DFT results

According to r2SCAN meta-GGA, diffusion of O-site C via O vacancies in α-quartz SiO2 (-2 charge state) (remark: The r2SCAN search in the smaller supercell gave a path whose top lies 0.4 eV above this path's highest saddle in that same cell; In r2SCAN a form with the empty site further from the guest, or the host further rearranged, lies up to 0.8 eV below the lowest compact form; The r2SCAN search in 72 sites also met a path whose top is at only about 4.2 eV; The lowest form's or the saddle's largest moves, in the smaller cell and then in HSE06, add up to over 0.8 Å, so HSE06's value is less sure; this method missed its lab check) has an activation energy for migration along [0 0 1] of 4.44 eV.
According to r²SCAN on a learned potential's paths, S vacancy migration in corundum-type In2S3 (ion charge: -2, path: the easiest) has an activation energy for migration of 1.00 eV.